With r²SCAN, we obtain for LaPt (space group P63/mmc, No. 194) a unit-cell volume (Z = 2) of 106.4 Å³. With BEEF-vdW, we obtain for TaWIr6 (space group P-6m2, No. 187) a unit-cell volume (8 atoms) of 120.1 Å³. With HSE, we obtain for AuInPd2 (space group P4/mmm, No. 123) a unit-cell volume (Z = 1) of 67.13 Å³. Calculations on Al3Au4Zn (space group P4/mmm) with r²SCAN yield a unit-cell volume of 128.1 Å³, a number of formula units Z of 1 and a volume per atom of 16.02 Å³.